Calculated properties

At the r2SCAN+rVV10 level, MgZnBe2Te4 (space group C2221) shows a magnetic moment per formula unit of 0.00 μB.